DFT results

BaZn3 (P4/mmm) by PET-OMat-S (machine-learned potential) → unit cell volume (4 atoms) 94.90 Å³
monoclinic Ta4Nb2Au3C3 (C2/c) by r²SCAN → unit cell volume (48 atoms) 710.9 Å³
FeB-type YPt (Pnma) by r2SCAN+D3 → unit cell volume 173.6 Å³, number of formula units Z 4
tetragonal V3W5 (P4/mmm) by MACE-MPA-0 (machine-learned potential) → unit cell volume 121.1 Å³, number of formula units Z 1
hcp elemental magnesium by r²SCAN → unit cell volume 44.80 Å³, number of atoms in the cell 2
trigonal Be3Hg3S4Se2 (P3m1) by HSE → unit cell volume (Z = 1) 247.4 Å³
B1 titanium(IV) carbide by HSE06+D3 → unit cell volume (8 atoms) 77.04 Å³
In10SnS14 (Pm) by r²SCAN → unit cell volume 596.0 Å³, number of atoms in the cell 25, volume per atom 23.84 Å³
La3Zn2Ga (P4/mmm) by SCAN+rVV10 → unit cell volume 156.2 Å³, number of atoms in the cell 6
BaSnRu2O6 (P4/mmm) by SevenNet-l3i5 (machine-learned potential) → unit cell volume (10 atoms) 128.9 Å³, volume per atom 12.89 Å³
tetragonal Nb8Ir (I4/mmm) by GGA-PBEsol → unit cell volume (Z = 2) 306.7 Å³
sphalerite zinc monoselenide by LDA → unit cell volume (8 atoms) 174.6 Å³
cubic Nd7ThB48 (Pm-3m) by r²SCAN → unit cell volume (56 atoms) 561.7 Å³
rhombohedral TlZn3GaO6 (R3m) by r²SCAN → unit cell volume (hexagonal axes) 400.0 Å³, number of atoms in the cell 33
Mg6S3Te2Se (P31m) by GGA-PBE → unit cell volume 325.8 Å³, number of atoms in the cell 12, volume per atom 27.15 Å³
Sr2Cd2P3 (C2/m) by GGA-PBEsol → unit cell volume 663.0 Å³, number of atoms in the cell 28